DFT results

Within phonons alone in PBEsol, at 300 K, tetragonal CaRu2As2 in I4/mmm is found to have a 300 K mean free path of conduction electrons of 10.1 nm.
Within phonons alone in PBEsol, at 300 K, trigonal Zr2NH2 in P-3m1 is found to have a 300 K mean free path of conduction electrons of 6.6 nm.